rhombohedral AgInS₂ (AIS) in R3̄m, #166, H interstitial, under the most favorable growth conditions for the defect by r²SCAN with HSE06 band edges → defect formation energy at mid-gap 1.07 eV
orthoenstatite-type magnesium metagermanate, H interstitial, under the most favorable growth conditions for the defect by r²SCAN with HSE06 band edges → defect formation energy at mid-gap 0.18 eV